## VIn2F4 (I4/mmm)
PBEsol results
remark: other calculations of this phase find no net moment
magnetic moment per formula unit: 1.83 μB

## ThSiO4 (I41/amd)
r2SCAN results
magnetic moment per formula unit: 0.00 μB

## Sc4Bi3 (I-43d)
r2SCAN+rVV10 results
magnetic moment per formula unit: 3.00 μB

## LiGa2Al2 (I4/mmm)
r2SCAN results
magnetic moment per formula unit: 0.00 μB